Formula; Space group; System; Theory; Remark; Result
gold monosulfide (AuS); C2/m, #12; -; r2SCAN+rVV10; -; "modulus of rigidity 16.3 GPa; modulus of elasticity in tension 42.8 GPa; ν 0.31; crystallographic density Dx 8.99 g/cm^3; hydrostatic bulk modulus 32.8 GPa; universal anisotropy factor AU 6.1"
Rb4ScSbCl12; P4/mmm, #123; -; r2SCAN+rVV10; -; "ΔE_hull 0.0 meV per atom; E_coh 3.43 eV per atom; crystallographic density Dx 3.10 g/cm^3; energy of formation including the spin-orbit interaction -1.980 eV per atom"
AuAgSn; P4/nmm, #129; -; PET-OMAD-S (machine-learned potential); -; lowest zone-center optical phonon frequency (negative if imaginary) 39.01 cm⁻¹
Ba3Gd2Te2O12; P4_2/mcm, #132; temperature: 300; Boltzmann equation in PET-OMat, on a structure that the potential relaxed and DFT didn't; -; "proportion of lattice thermal conductivity due to interband phonon tunnelling at 300 K (Boltzmann transport, machine-learned interatomic potential) 12.09 %; fractional four-phonon scattering rate Γ4/Γ_tot of heat-carrying phonons at 300 K from the Boltzmann transport equation (BTE) using an ML interatomic potential 7.0 %; MLIP-BTE mean free path Λ50 at 50% thermal conductivity accumulation at 300 K 18.8 nm; MLIP lattice thermal conductivity in the a direction at 300 K from the phonon BTE 2.59 W/mK; κL along b at 300 K (BTE, MLIP) 2.59 W/mK; c-axis lattice thermal conductivity at 300 K from the Boltzmann transport equation with a machine-learned potential 3.31 W/mK"
LaMg11Cu; C2/m, #12; -; r²SCAN; -; worst-axis ρ0λ 28.0 ×10⁻¹⁶ Ω m²
InGa3Te2Se2; P1, #1; -; TM; -; calculated E_gap 0.56 eV
NiPdTaTe3; P2_1/m, #11; -; r2SCAN+rVV10; -; 46 component of the elastic stiffness tensor in Voigt notation 13.4 GPa
glassy Sb–Se (53 at.% Sb and 47 at.% Se); -; -; r2SCAN+rVV10; a learned potential made the glass; mass density ρm 5.52 g/cm^3
HfTiGe2; R-3m, #166; -; PET-MAD-S 1.6 (machine-learned potential); -; average volume per atom 18.3 Å^3/atom
YGaGe; P3m1; (11-20) surface, 4.1 Å film; HSE; -; calculated E_gap 0.00 eV
Re3As7; Im-3m; Sb substituting for As (next to 1 As and 3 Re), 1 in 28; r²SCAN; -; ΔE_sub 0.49 eV
InBiO2; R-3m; -; GGA-PBEsol; -; lowest zone-center optical phonon frequency (negative if imaginary) 52.11 cm⁻¹
La2MgCo2; Cmmm, #65; -; r²SCAN; -; average volume per atom 24.7 Å^3/atom
tricalcium tungstate (Ca3WO6); P2_1/c, #14; -; r²SCAN; -; "hole self-trapping energy 0.89 eV; depth of the in-gap state of the self-trapped hole 2.25 eV"
Ga7Bi3As2Sb2; R3m, #160; -; r²SCAN; -; "crystallographic density Dx 6.298 g/cm^3; mean nearest-neighbour (NN) spacing 2.596 Å; lattice constant a 4.314 Å; c 74.03 Å; average distance from the Ga site to its 4 nearest neighbors 2.644 Å"
CrSb(SeO3)4; P2_1/c, #14; -; r2SCAN+U; -; "modulus of rigidity 32.6 GPa; modulus of elasticity in tension 79.3 GPa; ν 0.22; crystallographic density Dx 4.36 g/cm^3; hydrostatic bulk modulus 46.5 GPa; universal anisotropy factor AU 1.6"
delafossite AgInO2; R-3m; N on O's site; HSE; further charges may be stable; "acceptor ionization energy (0/1-) 0.84 eV; transition level ε(0/1-) measured down from the CBM 0.78 eV"
TiSi on Si(110), with segregated Ga; -; -; r2SCAN with HSE06 band edges; this method failed its lab check; "electron injection barrier 0.49 eV; hole injection barrier 0.63 eV"
ScZrCu2; P4mm, #99; -; MACE-MPA-0 (machine-learned potential); -; lowest zone-center optical phonon frequency (negative if imaginary) 123.0 cm⁻¹
CmHCl2; R3m, #160; calculated at 600 K; r2SCAN+rVV10; -; "median speed of the phonons responsible for heat conduction along the easiest heat-flow direction 2.0 km s⁻¹; median τ of heat-carrying phonons along the κ_max direction 6.4 ps"
GaSnSe; R-3m, #166; -; r2SCAN+rVV10; -; "principal EFG component Vzz at the Ga site -4.80 ×10²¹ V/m²; EFG asymmetry parameter η at the Ga site 0.00; magnitude of the Ga quadrupole coupling constant 19.9 MHz; highest Ga NQR frequency 9.93 MHz; principal EFG component Vzz at the Se site -23.9 ×10²¹ V/m²; EFG asymmetry parameter η at the Se site 0.00"
glassy Nb0.51Ta0.37La0.12Ox; -; -; r2SCAN with HSE06's shift; a learned potential made the glass; "calculated Tauc gap 4.333 eV; real part of the refractive index at 633 nm 2.129"
HoAl2; Fd-3m, #227; -; r²SCAN; -; "11 component of the elastic stiffness tensor in Voigt notation 194 GPa; 12 component of the elastic stiffness tensor in Voigt notation 35.6 GPa; 44 component of the elastic stiffness tensor in Voigt notation 62.6 GPa"
Sn3TeSe8; R-3m, #166; -; r2SCAN+rVV10; -; average volume per atom 27.0 Å^3/atom
interface of InxGa1−xAs (x = 0.375) with InxGa1−xP (x = 0.875), strained to InP (001); -; -; HSE06+SOC; -; "Ec(second layer) - Ec(first layer) 0.309 eV; Ev(first layer) - Ev(second layer) 0.435 eV; calculated band gap of the first layer 0.602 eV; calculated band gap of the second layer 1.345 eV"
Al6N5As; R3, #146; -; r2SCAN0; -; calculated smallest direct gap 4.396 eV
silver vanadium phosphorus oxide (Ag2VO2(PO4)); C2/m, #12; (201)-oriented surface, top layer 2 Ag, then O, from the bulk band edges; r²SCAN; -; surface ionization potential (IP) 6.74 eV
Hf2Au2In; P42/mnm; -; r²SCAN; -; "interband ε2 at 3 eV 14; interband ε2 at 5 eV 8.2"
Sr3In2Al2; C2/m, #12; -; r²SCAN; -; "N_4d(EF) of Sr in states/(eV·Sr atom) 0.35; N_5s(EF) of In in states/(eV·In atom) 0.024; N_5p(EF) of In in states/(eV·In atom) 0.54; N_3p(EF) of Al in states/(eV·Al atom) 0.27"
Sr3Pt4Cd7; C2/m; (40-1) surface; r²SCAN; -; work function 2.86 eV
Sr3AuIn3Ge2; P-62m, #189; -; r²SCAN; -; K0 51 GPa
wurtzite MgSe; P63mc; -3% biaxial strain in the (10-10) plane; PET-OMat-S (machine-learned potential); -; "strain-induced change in total energy 9.598 meV per atom; direction-averaged in-plane stress σip (positive for tension) -1.928 GPa"